Simulation summary

When amorphous Te0.61Ge0.2Ag0.19 is calculated with r2SCAN+rVV10 (remark: a learned potential made the glass), the harmonic heat capacity at 100 K is 0.182 J g⁻¹ K⁻¹, the harmonic heat capacity at 150 K is 0.201 J g⁻¹ K⁻¹, the harmonic heat capacity at 200 K is 0.209 J g⁻¹ K⁻¹, the harmonic heat capacity at 250 K is 0.213 J g⁻¹ K⁻¹, the harmonic heat capacity at 300 K is 0.216 J g⁻¹ K⁻¹ and the harmonic heat capacity at 400 K is 0.218 J g⁻¹ K⁻¹.

When amorphous Si0.29S0.24Se0.24Ge0.23 is calculated with r2SCAN+rVV10 (remark: a learned potential made the glass), the harmonic heat capacity at 100 K is 0.250 J g⁻¹ K⁻¹, the harmonic heat capacity at 150 K is 0.325 J g⁻¹ K⁻¹, the harmonic heat capacity at 200 K is 0.373 J g⁻¹ K⁻¹, the harmonic heat capacity at 250 K is 0.404 J g⁻¹ K⁻¹, the harmonic heat capacity at 300 K is 0.424 J g⁻¹ K⁻¹ and the harmonic heat capacity at 400 K is 0.448 J g⁻¹ K⁻¹.

We ran r2SCAN+rVV10 on amorphous Hf0.58La0.23Ta0.19O1.98 (remark: a learned potential made the glass) and found that its harmonic heat capacity at 500 K is 0.331 J g⁻¹ K⁻¹ and its harmonic heat capacity at 600 K is 0.342 J g⁻¹ K⁻¹.

We ran r2SCAN+rVV10 on amorphous Se-Si (40 at.% Si, balance Se) (remark: a learned potential made the glass) and found that its harmonic heat capacity at 100 K is 0.228 J g⁻¹ K⁻¹, its harmonic heat capacity at 150 K is 0.289 J g⁻¹ K⁻¹, its harmonic heat capacity at 200 K is 0.330 J g⁻¹ K⁻¹, its harmonic heat capacity at 250 K is 0.357 J g⁻¹ K⁻¹, its harmonic heat capacity at 300 K is 0.375 J g⁻¹ K⁻¹ and its harmonic heat capacity at 400 K is 0.395 J g⁻¹ K⁻¹.

We ran r2SCAN+rVV10 on amorphous Se0.76S0.14As0.1 (remark: a learned potential made the glass) and found that its harmonic heat capacity at 100 K is 0.240 J g⁻¹ K⁻¹, its harmonic heat capacity at 150 K is 0.284 J g⁻¹ K⁻¹, its harmonic heat capacity at 200 K is 0.307 J g⁻¹ K⁻¹, its harmonic heat capacity at 250 K is 0.319 J g⁻¹ K⁻¹, its harmonic heat capacity at 300 K is 0.327 J g⁻¹ K⁻¹ and its harmonic heat capacity at 400 K is 0.335 J g⁻¹ K⁻¹.

When Ni0.54Ta0.4P0.06 glass is calculated with r2SCAN (remark: a learned potential made the glass; some cells are partly ordered), the harmonic heat capacity at 100 K is 0.147 J g⁻¹ K⁻¹, the harmonic heat capacity at 150 K is 0.185 J g⁻¹ K⁻¹, the harmonic heat capacity at 200 K is 0.204 J g⁻¹ K⁻¹, the harmonic heat capacity at 250 K is 0.214 J g⁻¹ K⁻¹, the harmonic heat capacity at 300 K is 0.220 J g⁻¹ K⁻¹ and the harmonic heat capacity at 400 K is 0.227 J g⁻¹ K⁻¹.

We ran r2SCAN on W0.7B0.17Si0.13 glass (remark: a learned potential made the glass) and found that its harmonic heat capacity at 100 K is 0.101 J g⁻¹ K⁻¹, its harmonic heat capacity at 150 K is 0.128 J g⁻¹ K⁻¹, its harmonic heat capacity at 200 K is 0.144 J g⁻¹ K⁻¹, its harmonic heat capacity at 250 K is 0.155 J g⁻¹ K⁻¹, its harmonic heat capacity at 300 K is 0.162 J g⁻¹ K⁻¹ and its harmonic heat capacity at 400 K is 0.171 J g⁻¹ K⁻¹.

We ran r2SCAN+rVV10 on amorphous La0.5Nb0.37Ta0.13O2 (remark: a learned potential made the glass) and found that its harmonic heat capacity at 100 K is 0.172 J g⁻¹ K⁻¹, its harmonic heat capacity at 150 K is 0.245 J g⁻¹ K⁻¹, its harmonic heat capacity at 200 K is 0.299 J g⁻¹ K⁻¹, its harmonic heat capacity at 250 K is 0.338 J g⁻¹ K⁻¹, its harmonic heat capacity at 300 K is 0.367 J g⁻¹ K⁻¹ and its harmonic heat capacity at 400 K is 0.403 J g⁻¹ K⁻¹.